DFT results

monoclinic CoPtNi$_4$ intermetallic [Pm]; r²SCAN; net magnetic moment μ 0.89 Bohr magnetons per atom
chalcopyrite ZnSiP2 [I-42d]; HSE; net magnetic moment μ 0.00 Bohr magnetons per atom
tetragonal yttrium chromium aluminum oxide (Y$_2$CrAlO$_6$) [P4/mmm]; GGA-PBEsol (remark: not the ground state); net magnetic moment μ 0.30 Bohr magnetons per atom
monoclinic Co$_2$Pd$_3$Ni$_4$ intermetallic [C2/m], (001) surface plane, 5.5 Å thick; GGA-PBEsol; net magnetic moment μ 0.87 Bohr magnetons per atom
Cr5Al [P4/mmm]; r²SCAN (remark: doubtful); net magnetic moment μ 0.49 Bohr magnetons per atom
orthorhombic Ca$_2$Co$_2$Cu intermetallic [Immm], parallel spin configuration; N12 (remark: doubtful); net magnetic moment μ 0.28 Bohr magnetons per atom
Ca2CoIr2 [Immm]; r²SCAN; net magnetic moment μ 0.00 Bohr magnetons per atom
Gd8RhTa7O30(O2) [C2]; r²SCAN (remark: the magnetic order is undecided); net magnetic moment μ 0.00 Bohr magnetons per atom
monoclinic Cu1 O4 P1 [P2$_1$/c]; r²SCAN; net magnetic moment μ 0.00 Bohr magnetons per atom
tetragonal Ti$_2$Ni$_9$Pt intermetallic [P4/mmm]; r²SCAN; net magnetic moment μ 0.12 Bohr magnetons per atom
Hg8Cd7TcTe8S8 [P1]; r²SCAN (remark: the magnetic order is undecided); net magnetic moment μ 0.00 Bohr magnetons per atom
Ti2CuPd5 [I4/mmm], -3.6% biaxial strain in the (001) plane; r²SCAN (remark: doubtful: two programs disagree under PBEsol); net magnetic moment μ 0.15 Bohr magnetons per atom